DFT results

We ran PET-OMat-S (machine-learned potential) on Hf2CuGa [Fm-3m, cubic] and found that its isotropic shear modulus μ (Hill approximation) is 38.73 GPa, its VRH Young's modulus is 105.5 GPa, its elastic constant C11 is 149.8 GPa, its elastic constant C12 is 115.2 GPa, its elastic constant C44 is 65.81 GPa and its Voigt-Reuss-Hill Poisson ratio ν_VRH is 0.361.

We ran r2SCAN meta-GGA on LiLu(NO3)4(301) [I-4, tetragonal] and found that its surface energy is 0.08 J/m^2.

When Hf6VAs2 [P-62m, hexagonal] is calculated with r2SCAN meta-GGA, the R(450 nm) is 50 %, the R(550 nm) is 51 %, the R(633 nm) is 55 % and the R(650 nm) is 56 %.

We ran DD-RSH-CAM on N incorporated on the Se sublattice (N_Se) in Cu3In2GaSe6 [C2, monoclinic] (multiplicity 4, Wyckoff letter c, fractional position 0.23, 0.13, -0.0) and found that its (0/1-) thermodynamic transition level above the valence band edge is 0.04 eV and its (0/1-) thermodynamic transition level below the conduction band edge is 1.34 eV.

When a-Si–Al–Ti–Zr–O (22.3 at.% Si, 6.2 at.% Al, 3.8 at.% Ti, 2.1 at.% Zr and 65.6 at.% O) is calculated with r²SCAN+rVV10 (remark: a learned potential made the glass), the average Born effective charge of Al is 2.77 e, the average Born effective charge of O is -1.75 e, the average Born effective charge of Si is 3.34 e, the average Born effective charge of Ti is 3.69 e and the average Born effective charge of Zr is 4.44 e.

When interstitial H in orpiment (As2S3) [P21/c] is calculated with r²SCAN+rVV10 with HSE06 band edges, the (1+/1-) thermodynamic transition level above the valence band edge is 1.69 eV and the (1+/1-) thermodynamic transition level below the conduction band edge is 1.03 eV.

We ran r2SCAN meta-GGA on a Si–Ta defect pair (Si_Hf–Ta_Hf) in m-HfO2 (remark: some electrons of Si_Hf–Ta_Hf(-3) may be the host's own; some electrons of Si_Hf(-2) may be the host's own) and found that its binding energy of the complex (Si_Hf[2-] + Ta_Hf[1-] ⇌ (Si_Hf-Ta_Hf)[3-], isolated defects minus complex) is -0.17 eV.

We ran r2SCAN meta-GGA on Na2PaTi2S6 [C2/m] and found that its d_NN(Ti–S) is 2.52 Å, its d_NN(Pa–S) is 2.66 Å and its d_NN(Na–S) is 2.82 Å.

When Sc5Co [C2/m] is calculated with r2SCAN meta-GGA, the average energy of a set of vacancies is 1.70 eV.

We ran r2SCAN meta-GGA on Ag2Au3Ga2 [C2/m, monoclinic] and found that its real part of the dielectric constant at a wavelength of 633 nm is -20 and its imaginary part of the dielectric constant at a wavelength of 633 nm is 19.

When Rh2FeGa [P4/mmm, tetragonal] is calculated with r2SCAN meta-GGA, the real part of the dielectric constant at a wavelength of 633 nm is 6.5 and the imaginary part of the dielectric constant at a wavelength of 633 nm is 32.

When C8H6BrCl3O [P-1, triclinic] is calculated with r²SCAN+rVV10, the C11 is 17.2 GPa, the C12 is 6.0 GPa, the C13 is 6.6 GPa, the C22 is 22.0 GPa, the C23 is 8.5 GPa and the C33 is 20.7 GPa.